Calculated properties

With DFT (r2SCAN), we obtain for lanthanum palladium platinum silicide (LaPdPtSi) (space group P4/nmm) a lanthanum electric field gradient (V$_{zz}$) of 1.41 ×10²¹ V/m², an asymmetry parameter η of the La EFG tensor of 0.00, a magnitude of e²qQ/h at the La site of 7.02 MHz, a max. NQR freq. (La) of 1.50 MHz and an asymmetry parameter η of the Si EFG tensor of 0.00.
Calculations on Ga$_{2}$MgGeN$_{4}$ (space group Pmn2$_{1}$) with r2SCAN, with faces that a learned potential relaxed and DFT didn't yield a 5 nm particle formation energy from slabs optimized with a machine learning potential rather than DFT of -0.480 eV per atom.